Computed values

compound & symmetry & system & functional & remark & result \\
\hline
K$_{4}$SnAs$_{2}$F$_{14}$ & P-1 & - & DFT (r2SCAN) & - & computed direct gap E$_{g}$^dir 5.39 eV; computed energy gap including spin-orbit interaction 5.38 eV \\
BaCuP2O7 & P-1 & - & DFT (r2SCAN) & - & mean vibrational wavenumber of the Ba sublattice 97 cm⁻¹; mean vibrational wavenumber of the Cu sublattice 203 cm⁻¹; mean vibrational wavenumber of the P sublattice 634 cm⁻¹; mean vibrational wavenumber of the O sublattice 511 cm⁻¹ \\
hexagonal Ti$_{5}$Si$_{3}$(10-10)/γ′-Cu$_{3}$Al(100) stack & - & - & r2SCAN+rVV10 & - & work of separation 3.48 J/m^2; shortest film–substrate distance 2.37 Å; contact potential difference -1.29 eV \\
Cs$_{2}$K$_{4}$Cu$_{2}$O$_{5}$ & C2/m & - & r2SCAN shifted to the HSE06 gap & - & direct absorption onset at α = 1 μm⁻¹ 2.87 eV; computed offset of the absorption onset above the band gap 0.08 eV; direct absorption onset at α = 10 μm⁻¹ 3.56 eV; α at 589 nm (direct transitions only) 0.00 per μm; ideal solar cell efficiency η (thickness L = 0.5 μm, direct absorption) 3.5 % \\
MgVRu$_{2}$ & P4/mmm & - & DFT (r2SCAN) & - & absorption cross section per particle volume (C$_{abs}$/V) for a small sphere immersed in water, 400 to 700 nm 8.2 μm²/μm³; absorption cross section per particle volume (C$_{abs}$/V) for a small sphere immersed in water, 700 to 1350 nm 4.3 μm²/μm³ \\
Ag$_{2}$CdSiSe$_{2}$S$_{2}$ & C2 & Si-site P (P$_{\mathrm{Si}}$) & r2SCAN with HSE06 band edges & further charges may be stable & ZPL energy for hole capture by the -1 charge state 1.33 eV; lattice reorganization energy λ (h⁺ capture, initial q = -1) 0.70 eV; vertical emission energy for radiative hole capture by the -1 state 0.63 eV; emission FWHM at 300 K for hole capture in charge state -1 0.45 eV \\
BaTb$_{2}$Mn$_{2}$O$_{7}$ & C2/m & - & r2SCAN+U & - & E$_{f}$ -3.05 eV atom⁻¹ \\
Y$_{2}$Ag$_{3}$ScTe$_{6}$ & C2/m & - & r2SCAN+rVV10 shifted to the HSE06 gap & - & computed offset of the absorption onset above the band gap 0.76 eV; direct absorption onset at α = 10 μm⁻¹ 2.20 eV; α at 589 nm (direct transitions only) 7.2 per μm; ideal solar cell efficiency η (thickness L = 0.5 μm, direct absorption) 13.8 % \\
zinc telluride (ZnTe) & F-43m & Cl–vacancy pair moving on the Te sublattice, zinc-blende, 3+ charge state & hybrid DFT (HSE06) & The guest and the vacancy have formal charges of one sign, so they may repel, and be kept together only by the definition; The lowest form's or the saddle's largest moves, in the smaller cell and then in HSE06, add up to over 0.8 Å, so HSE06's value is less sure & 3D migration barrier 1.36 eV; highest saddle-point energy for solute jumps 0.44 eV \\
LiCaUN$_{3}$ & P2$_{1}$/m & - & hybrid DFT (HSE06) & - & computed direct gap E$_{g}$^dir 2.73 eV; computed energy gap including spin-orbit interaction 2.37 eV; computed lowest direct bandgap including spin-orbit interaction 2.44 eV \\
In2Ti5N3 & R-3m & (01-12) surface & RPBE & - & E$_{ads}$(H) from RPBE -0.41 eV; OH adsorption energy using the revised PBE functional of Hammer, Hansen and Nørskov -1.311 eV; RPBE ΔΔE_ads (H − OH) 0.90 eV \\
SrMnCoP$_{2}$ & I-4m2 & - & hybrid DFT (HSE06) & - & computed E$_{g}$ (one spin channel) 1.07 eV \\